Calculated properties

Calculations on tetragonal As<sub>2</sub>Cd (space group I4<sub>1</sub>22, No. 98) (-4.5% biaxial strain in the (110) plane, other dimensions held) with DFT (PBEsol) yield a lowest zone-center optical phonon frequency (negative if imaginary) of 37.89 cm-1.